PBEsol predicts that AgInMnTe$_{2}$ (I$\bar{4}$m2, No. 119) has a unit cell volume (Z = 2) of 261.3 Å³ and a volume per atom of 26.13 Å³.